DFT results

triclinic C15H10N2OS [P-1] was studied in r²SCAN+rVV10 shifted to the HSE06 gap, where its threshold energy for direct absorption of 1 per micrometer equals 3.04 eV, its calculated absorption threshold measured from the band-gap energy equals 0.12 eV, its threshold energy for direct absorption of 10 per micrometer equals 3.07 eV, its direct absorption coefficient at 589 nm equals 0.00 per μm and its limiting efficiency of a 0.5-micrometre-thick solar cell based on the direct absorption spectrum equals 4.0 %.
Within r²SCAN+U shifted to the HSE06 gap, monoclinic Cl5LiRbU [C2/c] is found to have a threshold energy for direct absorption of 1 per micrometer of 3.12 eV, a calculated absorption threshold measured from the band-gap energy of 0.02 eV, a threshold energy for direct absorption of 10 per micrometer of 3.19 eV, a direct absorption coefficient at 589 nm of 0.00 per μm and a limiting efficiency of a 0.5-micrometre-thick solar cell based on the direct absorption spectrum of 3.2 %.
Within r²SCAN shifted to the HSE06 gap, Cs2Ac2PuO6 [C2/m] is found to have a threshold energy for direct absorption of 1 per micrometer of 4.38 eV, a calculated absorption threshold measured from the band-gap energy of 1.17 eV, a threshold energy for direct absorption of 10 per micrometer of 5.66 eV, a direct absorption coefficient at 589 nm of 0.00 per μm and a limiting efficiency of a 0.5-micrometre-thick solar cell based on the direct absorption spectrum of 0.9 %.
Within r²SCAN shifted to the HSE06 gap, rhombohedral AlCuF6 [R-3] is found to have a threshold energy for direct absorption of 1 per micrometer of 3.88 eV, a calculated absorption threshold measured from the band-gap energy of 0.06 eV, a threshold energy for direct absorption of 10 per micrometer of 4.02 eV, a direct absorption coefficient at 589 nm of 0.00 per μm and a limiting efficiency of a 0.5-micrometre-thick solar cell based on the direct absorption spectrum of 0.1 %.
Within r²SCAN+rVV10 shifted to the HSE06 gap, Mg(SCN)2·4H2O [P21/c] is found to have a threshold energy for direct absorption of 1 per micrometer of 5.81 eV, a calculated absorption threshold measured from the band-gap energy of 0.42 eV, a threshold energy for direct absorption of 10 per micrometer of 6.07 eV, a direct absorption coefficient at 589 nm of 0.00 per μm and a limiting efficiency of a 0.5-micrometre-thick solar cell based on the direct absorption spectrum of 0.0 %.
orthorhombic Fr3H7Os [Fmm2] was studied in r²SCAN shifted to the HSE06 gap, where its threshold energy for direct absorption of 1 per micrometer equals 3.47 eV, its calculated absorption threshold measured from the band-gap energy equals 0.51 eV, its threshold energy for direct absorption of 10 per micrometer equals 3.74 eV, its direct absorption coefficient at 589 nm equals 0.00 per μm and its limiting efficiency of a 0.5-micrometre-thick solar cell based on the direct absorption spectrum equals 1.5 %.
LiTlHfF6 [P-31c] was studied in r²SCAN shifted to the HSE06 gap, where its threshold energy for direct absorption of 1 per micrometer equals 6.86 eV, its calculated absorption threshold measured from the band-gap energy equals 0.15 eV, its threshold energy for direct absorption of 10 per micrometer equals 6.91 eV, its direct absorption coefficient at 589 nm equals 0.00 per μm and its limiting efficiency of a 0.5-micrometre-thick solar cell based on the direct absorption spectrum equals 0.0 %.
monoclinic CsGa2O16P5 [Pc] was studied in r²SCAN shifted to the HSE06 gap, where its threshold energy for direct absorption of 1 per micrometer equals 7.66 eV, its calculated absorption threshold measured from the band-gap energy equals 0.94 eV, its threshold energy for direct absorption of 10 per micrometer equals 8.46 eV, its direct absorption coefficient at 589 nm equals 0.00 per μm and its limiting efficiency of a 0.5-micrometre-thick solar cell based on the direct absorption spectrum equals 0.0 %.
monoclinic O10P2Ra2U [C2/m] was studied in r²SCAN shifted to the HSE06 gap, where its threshold energy for direct absorption of 1 per micrometer equals 4.39 eV, its calculated absorption threshold measured from the band-gap energy equals 0.17 eV, its threshold energy for direct absorption of 10 per micrometer equals 4.74 eV, its direct absorption coefficient at 589 nm equals 0.00 per μm and its limiting efficiency of a 0.5-micrometre-thick solar cell based on the direct absorption spectrum equals 0.0 %.
Within r²SCAN shifted to the HSE06 gap, In2Ga4O9 [P-3c1] is found to have a threshold energy for direct absorption of 1 per micrometer of 4.06 eV, a calculated absorption threshold measured from the band-gap energy of 0.34 eV, a threshold energy for direct absorption of 10 per micrometer of 4.85 eV, a direct absorption coefficient at 589 nm of 0.00 per μm and a limiting efficiency of a 0.5-micrometre-thick solar cell based on the direct absorption spectrum of 0.0 %.
Within r²SCAN+rVV10 shifted to the HSE06 gap, LiUO2(PO4)·4H2O [P4/n] is found to have a threshold energy for direct absorption of 1 per micrometer of 5.08 eV, a calculated absorption threshold measured from the band-gap energy of 0.22 eV, a threshold energy for direct absorption of 10 per micrometer of 5.25 eV, a direct absorption coefficient at 589 nm of 0.00 per μm and a limiting efficiency of a 0.5-micrometre-thick solar cell based on the direct absorption spectrum of 0.0 %.
orthorhombic GeF2 (germanium difluoride) [Pnma] was studied in r²SCAN+rVV10 shifted to the HSE06 gap, where its threshold energy for direct absorption of 1 per micrometer equals 5.64 eV, its calculated absorption threshold measured from the band-gap energy equals 0.43 eV, its threshold energy for direct absorption of 10 per micrometer equals 5.73 eV, its direct absorption coefficient at 589 nm equals 0.00 per μm and its limiting efficiency of a 0.5-micrometre-thick solar cell based on the direct absorption spectrum equals 0.0 %.
Within r²SCAN shifted to the HSE06 gap, orthorhombic O18P4V2Zn3 [Fmm2] is found to have a threshold energy for direct absorption of 1 per micrometer of 3.15 eV, a calculated absorption threshold measured from the band-gap energy of 0.05 eV, a threshold energy for direct absorption of 10 per micrometer of 3.50 eV, a direct absorption coefficient at 589 nm of 0.00 per μm and a limiting efficiency of a 0.5-micrometre-thick solar cell based on the direct absorption spectrum of 2.9 %.
Sr2Pt(OH)8 [P21/c] was studied in r²SCAN shifted to the HSE06 gap, where its threshold energy for direct absorption of 1 per micrometer equals 4.74 eV, its calculated absorption threshold measured from the band-gap energy equals 0.16 eV, its threshold energy for direct absorption of 10 per micrometer equals 4.89 eV, its direct absorption coefficient at 589 nm equals 0.00 per μm and its limiting efficiency of a 0.5-micrometre-thick solar cell based on the direct absorption spectrum equals 0.0 %.
Within r²SCAN shifted to the HSE06 gap, monoclinic O8S2TlTm [C2/m] (remark: 4f levels left out) is found to have a threshold energy for direct absorption of 1 per micrometer of 7.00 eV, a calculated absorption threshold measured from the band-gap energy of 0.20 eV, a threshold energy for direct absorption of 10 per micrometer of 7.17 eV, a direct absorption coefficient at 589 nm of 0.00 per μm and a limiting efficiency of a 0.5-micrometre-thick solar cell based on the direct absorption spectrum of 0.0 %.
Within r²SCAN shifted to the HSE06 gap, Sc6PoO12 [R-3] is found to have a threshold energy for direct absorption of 1 per micrometer of 3.40 eV, a calculated absorption threshold measured from the band-gap energy of 0.01 eV, a threshold energy for direct absorption of 10 per micrometer of 3.73 eV, a direct absorption coefficient at 589 nm of 0.00 per μm and a limiting efficiency of a 0.5-micrometre-thick solar cell based on the direct absorption spectrum of 1.7 %.
Within r²SCAN+rVV10 shifted to the HSE06 gap, Ge7F16 [Cc] is found to have a threshold energy for direct absorption of 1 per micrometer of 5.83 eV, a calculated absorption threshold measured from the band-gap energy of 0.04 eV, a threshold energy for direct absorption of 10 per micrometer of 6.20 eV, a direct absorption coefficient at 589 nm of 0.00 per μm and a limiting efficiency of a 0.5-micrometre-thick solar cell based on the direct absorption spectrum of 0.0 %.
Within r²SCAN+rVV10 shifted to the HSE06 gap, triclinic C10H11ClCuN4O [P-1] is found to have a threshold energy for direct absorption of 1 per micrometer of 3.43 eV, a calculated absorption threshold measured from the band-gap energy of 0.03 eV, a threshold energy for direct absorption of 10 per micrometer of 3.60 eV, a direct absorption coefficient at 589 nm of 0.00 per μm and a limiting efficiency of a 0.5-micrometre-thick solar cell based on the direct absorption spectrum of 0.9 %.
orthorhombic CdMgO4Sn [Imma] was studied in r²SCAN shifted to the HSE06 gap, where its threshold energy for direct absorption of 1 per micrometer equals 3.33 eV, its calculated absorption threshold measured from the band-gap energy equals 0.10 eV, its threshold energy for direct absorption of 10 per micrometer equals 4.19 eV, its direct absorption coefficient at 589 nm equals 0.00 per μm and its limiting efficiency of a 0.5-micrometre-thick solar cell based on the direct absorption spectrum equals 2.1 %.